Simulation summary

Task: estimate the GW (G0W0 from r2SCAN) result for NaLaTe2 (space group P-3m1).
Answer: theoretical band gap E_g 2.31 eV